| formula | symmetry | functional | result |
|---|---|---|---|
| Al3 Hf1 Sc2 | #74 | r²SCAN | Bader volume averaged over Sc sites 12.6 Å3; Bader volume averaged over Hf sites 18.8 Å3; Bader volume averaged over Al sites 23.4 Å3 |
| Na5 Se4 Tl1 | #11 | r²SCAN+rVV10 | Bader volume averaged over Na sites 10.2 Å3; Bader volume averaged over Tl sites 26.5 Å3; Bader volume averaged over Se sites 45.4 Å3 |
| Ga1 Ni15 Ti4 | #123 | r²SCAN | Bader volume averaged over Ti sites 8.8 Å3; Bader volume averaged over Ni sites 12.0 Å3; Bader volume averaged over Ga sites 11.1 Å3 |